Calculated properties

Ag1 Cl2 Na1 (P3m1) | DFT-LDA | unit cell volume: 241.9 Å³ | number of atoms in the cell: 12
In2 N5 Sc3 (C2/m) | r²SCAN | unit cell volume: 237.8 Å³ | number of formula units Z: 2
Al5 In1 P3 Sb3 (P3m1) | PET-MAD-S 1.6 (machine-learned potential) | unit cell volume: 306.7 Å³ | number of atoms in the cell: 12
Mg1 Sc1 Si2 Te6 (R3) | r²SCAN+rVV10 | unit cell volume (hexagonal axes): 886.2 Å³ | number of atoms in the cell: 30